Simulation summary

| compound | symmetry | theory | result |
|---|---|---|---|
| Ba2Pt4InAs3 | P-4m2 | r2SCAN | N(E_F) including spin-orbit coupling 0.56 per eV per atom |
| TiNiIr2 | No. 123 | r2SCAN | N(E_F) including spin-orbit coupling 0.53 per eV per atom; cohesive energy with SOC 6.18 eV atom⁻¹ |
| BiRh2O5 | Pnma | r2SCAN | N(E_F) including spin-orbit coupling 0.34 per eV per atom |
| YPd2Sn2 | No. 129 | r2SCAN | N(E_F) including spin-orbit coupling 0.49 per eV per atom |
| KPdPu2S4 | Cmcm | r2SCAN | N(E_F) including spin-orbit coupling 0.79 per eV per atom |
| MnTiTe4 | P-3m1 | r2SCAN+rVV10 | N(E_F) including spin-orbit coupling 0.53 per eV per atom |
| SrCa2LaPt | P4/mmm | r2SCAN | N(E_F) including spin-orbit coupling 0.57 per eV per atom |
| Fe7Ir | No. 229 | r2SCAN | N(E_F) including spin-orbit coupling 0.68 per eV per atom; cohesive energy with SOC 4.92 eV atom⁻¹ |